Computed values

compound & symmetry & theory & result \\
\hline
Y2Pd9Zn & P4/mmm & r²SCAN & volume of the conventional unit cell (12 atoms) 195.8 Å³ \\
bismuth scandate (BiScO3) & P3m1 & GGA-PBEsol & volume of the conventional unit cell 67.80 Å³; number of atoms in the cell 5 \\
layered hexagonal MoMgN2 & - & PET-OMat-S (machine-learned potential) & volume of the conventional unit cell (Z = 2) 78.46 Å³ \\
LiTiNbO5 & I4/m & r²SCAN & volume of the conventional unit cell 1572 Å³; number of atoms in the cell 128 \\
W5Ta3 & P4/mmm & GGA-PBEsol & volume of the conventional unit cell 130.5 Å³; number of formula units Z 1 \\
TaHf5SiC3 & P3m1 & PET-OMat-S (machine-learned potential) & volume of the conventional unit cell 161.1 Å³; number of formula units Z 1 \\
Li4NCl & R-3m & GGA-PBEsol & volume of the conventional unit cell (hexagonal axes, Z = 3) 221.7 Å³; volume per atom 12.32 Å³ \\
Au5Ag6Sb & C2/m & r²SCAN & volume of the conventional unit cell (Z = 2) 432.5 Å³; volume per atom 18.02 Å³ \\